| compound | space group | case | theory | remark | result |
|---|---|---|---|---|---|
| LiFeGe2O6 | C2/c, no. 15 | - | r2SCAN+U | - | Fe 3d orbital occupancy per atom 5.6; barycentre of the filled part of the Fe 3d band referenced to the valence band edge Ev -5.39 eV; Ge 4s orbital occupancy per atom 0.5; barycentre of the filled part of the Ge 4s band referenced to the valence band edge Ev -7.52 eV; Ge 4p orbital occupancy per atom 1.0; barycentre of the filled part of the Ge 4p band referenced to the valence band edge Ev -4.36 eV |
| Ta2Nb2VN5 | P-6m2, no. 187 | - | DFT-PBEsol | - | volume per atom 10.2 Å3/atom |
| YRhAl4 | Cmcm, no. 63 | - | DFT-r2SCAN | - | first-neighbor distance r(Rh–Al) 2.38 Å; closest Al–Al contact distance 2.62 Å; first-neighbor distance r(Y–Al) 3.00 Å |
| Cu2AsS3 | Cc, no. 9 | - | DFT-r2SCAN | - | Cu 3d orbital occupancy per atom 9.6; band center ε_3d − EF of occupied Cu states -2.20 eV; As 4s orbital occupancy per atom 1.8; band center ε_4s − EF of occupied As states -10.79 eV; As 4p orbital occupancy per atom 2.7; S 3p orbital occupancy per atom 4.7 |
| Pt2RhGe | I4/mcm, no. 140 | - | DFT-r2SCAN | - | E_form -0.31 eV per atom |
| Cs2TlAsBr6 | Fm-3m, no. 225 | - | r2SCAN+rVV10 | - | theoretical min. direct gap 1.02 eV; theoretical band gap in the presence of spin-orbit coupling 0.54 eV |
| La3ZnIn2 | P-3m1, no. 164 | - | SCAN+rVV10 | doubtful: it includes the strain energy of another functional's geometry | E_form -0.57 eV per atom |
| Pd2NiIn | Fm-3m, no. 225 | - | DFT-PBEsol | - | density 10.90 g/cm³; density of states at the Fermi energy 0.59 per eV per atom |
| ZnMnSe2 | P3m1, no. 156 | - | DFT-r2SCAN | - | magnetic moment per atom 0.00 Bohr magnetons per atom |
| A15 V3Co | - | - | DFT-r2SCAN | - | plasma frequency 3.5 eV; rms Fermi velocity 0.35 ×10⁶ m/s; logarithmic moment ωln of the Eliashberg function 26 meV; α²F(ω)/ω-weighted RMS phonon energy 28 meV; Eliashberg function moment 2∫ω α²F(ω) dω 210 meV²; energy below which phonons contribute 50% of the EPC constant λ 26 meV |
| CuMn2(PO4)2 | P21/c, no. 14 | - | r2SCAN+U | - | B0 85 GPa |
| zinc tungstate | P2/c, no. 13 | H_i | DFT-HSE06 | further charges may be stable | (1+/0) charge transition level above the VBM 4.06 eV; (1+/0) charge transition level below the CBM 0.32 eV |
| Nb2CrZn | P4/mmm, no. 123 | - | DFT-HSE06 | - | lowest zone-centre optic mode frequency (negative when imaginary) 120.3 cm^-1 |
| Mn2TiSb | Fm-3m, no. 225 | - | DFT-r2SCAN | - | interband imaginary permittivity ε″ at 0.5 eV 28; interband imaginary permittivity ε″ at 0.75 eV 26; interband imaginary permittivity ε″ at 1 eV 31; interband imaginary permittivity ε″ at 1.25 eV 27; interband imaginary permittivity ε″ at 1.5 eV 24; interband imaginary permittivity ε″ at 2 eV 27 |
| Nb2NiAu | P4/mmm | - | DFT-r2SCAN | - | worst-axis resistivity scaling figure of merit ρ0 × λ 14.4 ×10⁻¹⁶ Ω m² |
| MnPa2SeS4 | C2/m, no. 12 | - | DFT-r2SCAN | - | volume per atom 21.1 Å3/atom |